DFT results

crystal & symmetry & method & RPBE molecular adsorption energy of N₂ [eV] \\
\hline
LaNiZn (210) & Pnma & RPBE & -0.23 \\